Simulation summary

When tetragonal RuAuO₂ (space group P4̄2₁m, No. 113) is calculated with r2SCAN, the unit-cell volume (80 atoms) is 1005 Å³ and the volume per atom is 12.56 Å³. When orthorhombic SnFe₉Si₂ (space group Immm, No. 71) is calculated with r2SCAN (remark: doubtful), the cell volume is 289.3 Å³ and the number of formula units Z is 2. When monoclinic NbInP₂O₈ (space group C2/m, No. 12) is calculated with PBEsol, the cell volume V is 373.9 Å³ and the number of atoms in the cell is 24. We ran MACE-MPA-0 (machine-learned potential) on cubic InFe₃C (space group Pm3̄m, No. 221) and found that its cell volume V is 58.62 Å³, its number of formula units Z is 1 and its volume per atom is 11.72 Å³. When hexagonal TiZr₂N₃ (space group P6̄2c, No. 190) is calculated with MS0, the cell volume V (Z = 2) is 146.6 Å³. When orthorhombic AlZr₂La (space group Cmcm, No. 63) is calculated with HSE06, the volume of the conventional unit cell (Z = 4) is 426.3 Å³. When orthorhombic Cs₂Te₃ (space group Cmc2₁, No. 36) is calculated with r2SCAN, the unit-cell volume (Z = 4) is 941.2 Å³. We ran MACE-MPA-0 (machine-learned potential) on tetragonal CoZrGe₂ (space group P4/nmm, No. 129) and found that its unit-cell volume (Z = 2) is 129.7 Å³. When AuCd2 (space group Fm-3m) is calculated with r2SCAN, the unit cell volume is 274.9 Å³ and the number of formula units Z is 4. When CdZnSiGeAs4 (space group I-4) is calculated with sX-LDA, the volume of the unit cell (16 atoms) is 361.7 Å³. We ran r2SCAN on tetragonal SrTiO3 (space group I4/mcm) and found that its unit-cell volume (Z = 4) is 238.3 Å³. When triclinic C₂₀H₁₆Cl₄Cu₄P₄ (space group P1̄, No. 2) is calculated with HSE06+D3(BJ), the conventional cell volume (Z = 1) is 592.6 Å³. We ran r²SCAN+D3(BJ)-ATM+SOC on Zr2Rh2In (space group P4/mbm) and found that its unit cell volume (10 atoms) is 185.3 Å³. We ran r2SCAN on monoclinic AgAu₆Ta (space group C2/m, No. 12) and found that its unit cell volume (16 atoms) is 278.3 Å³. We ran rev-vdW-DF2 on orthorhombic Sc₂S₂Se (space group Immm, No. 71) and found that its cell volume is 223.3 Å³, its number of formula units Z is 2 and its volume per atom is 22.33 Å³. We ran MACE-MPA-0 (machine-learned potential) on rock-salt YN (space group Fm-3m) and found that its unit cell volume (Z = 4) is 118.8 Å³. We ran Stillinger-Weber (force field) on 15R-ZnS and found that its unit cell volume (hexagonal axes, 30 atoms) is 592.5 Å³ and its volume per atom is 19.75 Å³. When GeSiO4 (space group P-6m2) is calculated with r2SCAN, the unit cell volume (12 atoms) is 224.4 Å³. When orthorhombic HfY₃N₄ (space group Cmmm, No. 65) is calculated with PBEsol, the cell volume (Z = 2) is 213.7 Å³ and the volume per atom is 13.36 Å³. We ran r2SCAN on tetragonal Li₂RbH₃ (space group I4/mmm, No. 139) and found that its unit-cell volume (12 atoms) is 159.0 Å³ and its volume per atom is 13.25 Å³. We ran r²SCAN+rVV10 on tetragonal GaLiS₂ (space group I4̄2d, No. 122) and found that its cell volume (16 atoms) is 315.5 Å³ and its volume per atom is 19.72 Å³. We ran PBE on tetragonal ZrAl₂PbO₆ (space group I4̄2m, No. 121) and found that its volume of the unit cell (Z = 2) is 212.9 Å³. When rhombohedral Bi₂CaTeSe₃ (space group R3̄m, No. 166) is calculated with r2SCAN, the conventional cell volume (hexagonal axes, Z = 6) is 1286 Å³. When tetragonal SnPt₃ (space group I4/mmm, No. 139) is calculated with r2SCAN, the unit cell volume (8 atoms) is 131.0 Å³ and the volume per atom is 16.38 Å³. We ran PET-MAD-S 1.6 (machine-learned potential) on orthorhombic AlWO₄ (space group Cmmm, No. 65) and found that its cell volume V is 119.2 Å³ and its number of formula units Z is 2. When monoclinic Ga₂InCu₃Te₆ (space group Cm, No. 8) is calculated with PBEsol, the cell volume is 665.2 Å³, the number of atoms in the cell is 24 and the volume per atom is 27.72 Å³. We ran HSE06 on hexagonal Mn₅Si₃ (space group P6₃/mcm, No. 193) and found that its cell volume (16 atoms) is 219.5 Å³. When tetragonal Al₂NiSc (space group P4/mmm, No. 123) is calculated with LDA, the volume of the unit cell is 59.28 Å³, the number of atoms in the cell is 4 and the volume per atom is 14.82 Å³. When Pt3Cu2 (space group R-3m) is calculated with PBEsol, the unit cell volume (hexagonal axes, 15 atoms) is 206.5 Å³. We ran PBE on antifluorite Rb₂Se (space group Fm3̄m, No. 225) and found that its unit cell volume (Z = 4) is 531.9 Å³. We ran SevenNet-0 (machine-learned potential) on ZrSnO4 (space group C2) and found that its unit-cell volume is 637.9 Å³, its number of formula units Z is 4 and its volume per atom is 26.58 Å³. When orthorhombic ordered IrGe₀.₅Si₀.₅ (space group Pmn2₁, No. 31) is calculated with SevenNet-l3i5 (machine-learned potential), the unit cell volume is 120.3 Å³ and the number of atoms in the cell is 8.